Simulation summary

RhBaSeO6 (space group P312) / MACE-MPA-0 (machine-learned potential) / arithmetic mean of the Voigt and Reuss shear moduli: 35.22 GPa / Hill Young's modulus EH: 93.17 GPa / C11: 170.2 GPa / C12: 75.02 GPa / C13: 49.92 GPa / C33: 118.2 GPa
Ni3TaSi2 (space group C2/m) / PET-OMat-S (machine-learned potential) / arithmetic mean of the Voigt and Reuss shear moduli: 69.37 GPa / Hill Young's modulus EH: 186.2 GPa / VRH Poisson's ratio: 0.342 / longitudinal sound speed in the polycrystalline material: 5.638 km s⁻¹ / isotropic aggregate VS: 2.764 km s⁻¹ / elastic-constant Debye temperature TD: 397.2 K
YLuSc2O6 (space group P-3m1) / MACE-MPA-0 (machine-learned potential) / arithmetic mean of the Voigt and Reuss shear moduli: 65.00 GPa / Hill Young's modulus EH: 169.7 GPa / C11: 225.9 GPa / C12: 115.7 GPa / C13: 103.4 GPa / C33: 212.4 GPa
Mg2Sr3As4 (space group C2/m) / PET-OMat-S (machine-learned potential) / arithmetic mean of the Voigt and Reuss shear moduli: 26.24 GPa / Hill Young's modulus EH: 64.89 GPa / highest Γ-point phonon frequency of the simulation cell: 272.2 cm⁻¹ / VRH Poisson's ratio: 0.236 / longitudinal sound speed in the polycrystalline material: 4.265 km s⁻¹ / isotropic aggregate VS: 2.506 km s⁻¹
B8As3P5 (space group Cm) / PET-MAD-S 1.6 (machine-learned potential) / arithmetic mean of the Voigt and Reuss shear moduli: 143.4 GPa / Hill Young's modulus EH: 329.2 GPa / highest Γ-point phonon frequency of the simulation cell: 789.6 cm⁻¹ / excess enthalpy over a mechanical mixture of P63mc BP and P63mc BAs: 15.45 meV/atom / VRH Poisson's ratio: 0.148 / Vickers hardness (empirical model): 21.65 GPa
MgHg2ZnTe4 (space group R3m) / MACE-MPA-0 (machine-learned potential) / arithmetic mean of the Voigt and Reuss shear moduli: 14.57 GPa / Hill Young's modulus EH: 38.46 GPa / C11: 58.72 GPa / C12: 26.34 GPa / C13: 20.84 GPa / C33: 66.61 GPa
Zn6AgV (space group P4/mmm) / PET-MAD-S 1.6 (machine-learned potential) (remark: doubtful: it relaxed to a cell whose proportions differ from the given one's by over 8%) / arithmetic mean of the Voigt and Reuss shear moduli: 33.79 GPa / Hill Young's modulus EH: 91.17 GPa / C11: 132.7 GPa / C12: 77.44 GPa / C13: 90.69 GPa / C33: 123.5 GPa
Al2Co3W3 (space group R32) / MACE-MPA-0 (machine-learned potential) / arithmetic mean of the Voigt and Reuss shear moduli: 27.57 GPa / Hill Young's modulus EH: 79.56 GPa / C11: 283.0 GPa / C12: 229.0 GPa / C13: 182.5 GPa / C33: 340.4 GPa